Computed values

According to HSE06+D3, Mg2Ga2Te5 (P-3m1) has an average isotopically pure lattice thermal conductivity at 300 K (BTE, HSE06) of 3.25 W m-1 K-1 and a bulk-normalised phonon thermal conductivity κph/κph,bulk at grain size d = 50 nm and T = 300 K (HSE06) of 62 %.